When WCl5 in No. 12 is calculated with DFT (r2SCAN), the maximum local moment m_max is 0.56 Bohr magnetons, the J_s is 0.07 T and the lowest energy among non-FM spin configurations, referenced to FM is 3 meV per magnetic atom.
We ran DFT (PBE) on Cs6EuTe4 in No. 215 and found that its maximum local moment m_max is 6.92 Bohr magnetons, its J_s is 0.12 T and its lowest energy among non-FM spin configurations, referenced to FM is 0.0 meV per magnetic atom.